DFT-LDA run on chalcopyrite cadmium germanium diarsenide finished: unit cell volume (Z = 4) = 389.3 Å³
r2SCAN meta-GGA run on GaS (space group Pnnm) finished: unit cell volume (8 atoms) = 182.7 Å³
r2SCAN meta-GGA run on Mo24Si7P (space group Im-3) finished: unit cell volume = 929.9 Å³, number of formula units Z = 2, volume per atom = 14.53 Å³
r2SCAN+rVV10 run on KCoS2 (space group P63/mmc) finished: unit cell volume = 144.3 Å³, number of formula units Z = 2
DFT (PBE) run on rhombohedral barium titanium oxide finished: unit cell volume (hexagonal axes, 15 atoms) = 203.1 Å³, volume per atom = 13.54 Å³
r2SCAN+rVV10 run on GeNS3 (space group R-3) finished: unit cell volume (hexagonal axes) = 524.6 Å³, number of atoms in the cell = 30
r2SCAN+D3(BJ) run on perovskite potassium trifluorozincate (space group Pm-3m, No. 221) finished: unit cell volume (5 atoms) = 65.53 Å³
DFT (PBEsol) run on tetragonal W2VO6 (space group P42/mnm, No. 136) (remark: doubtful) finished: unit cell volume (18 atoms) = 190.3 Å³
r2SCANh run on rhombohedral Rb8AuIn11 (space group R-3c, No. 167) finished: unit cell volume (hexagonal axes, Z = 6) = 4858 Å³
MS0 run on tetragonal strontium molybdate(VI) (space group I41/amd, No. 141) finished: unit cell volume (Z = 4) = 407.7 Å³
r2SCAN+D3(BJ) run on ZrMoS4 (space group Pmmn) finished: unit cell volume (12 atoms) = 238.8 Å³
LAK run on magnesia finished: unit cell volume = 74.26 Å³, number of formula units Z = 4, volume per atom = 9.282 Å³
r2SCAN+rVV10 run on C16H20Co3N14O12 (space group P-1) finished: unit cell volume = 629.9 Å³, number of formula units Z = 1
BEEF-vdW run on Co2Ni3PtSi6 (space group Pm) finished: unit cell volume (12 atoms) = 145.4 Å³
AM05 run on trigonal Ba2CaSrNb2O9 (space group P-3m1, No. 164) finished: unit cell volume (15 atoms) = 232.5 Å³
MACE-MPA-0 (machine-learned potential) run on tetragonal La2BiAlO6 (space group P4/mmm, No. 123) finished: unit cell volume (Z = 1) = 142.0 Å³
r2SCAN meta-GGA run on hexagonal Zr5Pb3S (space group P63/mcm, No. 193) finished: unit cell volume = 392.6 Å³, number of formula units Z = 2
PBE+D3(BJ) run on trigonal vanadium(IV) selenide (space group P-3m1, No. 164) finished: unit cell volume = 56.41 Å³, number of atoms in the cell = 3
r2SCAN meta-GGA run on orthorhombic Sc2AgLi (space group Cmcm, No. 63) finished: unit cell volume = 322.8 Å³, number of formula units Z = 4, volume per atom = 20.17 Å³
r2SCAN meta-GGA run on cubic ScTl3 (space group Pm-3m, No. 221) finished: unit cell volume = 99.60 Å³, number of atoms in the cell = 4, volume per atom = 24.90 Å³
PET-OMat-S (machine-learned potential) run on In2GaAlSb4 (space group Fmm2) finished: unit cell volume = 2123 Å³, number of formula units Z = 8
r2SCAN meta-GGA run on Hf4GaS8 (space group F-43m) finished: unit cell volume (Z = 4) = 1124 Å³
r2SCAN+rVV10 run on tetragonal CuInAlTe4 (space group P4/nmm, No. 129) finished: unit cell volume (Z = 2) = 377.2 Å³
PET-OMat-S (machine-learned potential) run on Ga3AlBP5 (space group R3m) finished: unit cell volume (hexagonal axes, Z = 3) = 570.0 Å³